First-principles data

compound; space group; theory; result
GaSbO4 (gallium antimonate); F-43m; PET-OMAD-S (machine-learned potential); "conventional cell volume (Z = 4) 601.1 Å³; volume per atom 25.04 Å³"
Sr4Ga2O7; P21/c; r²SCAN; "conventional cell volume 1202 Å³; number of atoms in the cell 78; volume per atom 15.41 Å³"
HfRe2; P63/mmc; r²SCAN; conventional cell volume (Z = 4) 205.2 Å³
HfGe2O6; R3; r2SCAN+rVV10; "conventional cell volume (hexagonal axes) 300.2 Å³; number of atoms in the cell 27; volume per atom 11.12 Å³"
Ti2Sn; P21/m; r²SCAN; conventional cell volume (Z = 2) 115.9 Å³
ordered ZrS1.5Se0.5; Cm; rVV10; "conventional cell volume (12 atoms) 235.2 Å³; volume per atom 19.60 Å³"
ordered Ni2Si0.5Ge0.5; P-6m2; MACE-MPA-0 (machine-learned potential); "conventional cell volume 68.59 Å³; number of atoms in the cell 6"
YAlB2N4; Pm; GGA-PBE; conventional cell volume (Z = 1) 84.75 Å³